Simulation summary

In experiments on VB2 (P6/mmm), the Young's modulus is 510 GPa. AlB2-type VB2 (P6/mmm) was studied in vdW-DF-cx, where its isotropic shear modulus equals 248 GPa, its isotropic Young's modulus equals 580 GPa, its ν (polycrystalline) equals 0.168, its stiffness matrix element C11 equals 691 GPa, its stiffness matrix element C12 equals 122 GPa and its stiffness matrix element C13 equals 130 GPa. The (10-14) surface of CrB2 (R-3m) (NM calculation) was studied in PBEsol, where its surface energy γ equals 2.84 J m-2.